{"compound": "Cu3GeSe4", "space_group": "No. 121", "method": "isotropic Eliashberg theory in r²SCAN", "superconducting transition temperature from isotropic Eliashberg theory [K]": 0.0}
{"compound": "YCu2Ge2", "space_group": "No. 139", "method": "isotropic Eliashberg theory in r²SCAN", "superconducting transition temperature from isotropic Eliashberg theory [K]": 0.0}
{"compound": "ZrAsTe", "space_group": "P4/nmm", "method": "isotropic Eliashberg theory in r²SCAN", "remark": "relaxed again to a c axis 7% longer than its try's", "superconducting transition temperature from isotropic Eliashberg theory [K]": 0.0}
{"compound": "RhGa5", "space_group": "No. 140", "method": "isotropic Eliashberg theory in PBEsol", "superconducting transition temperature from isotropic Eliashberg theory [K]": 3.2}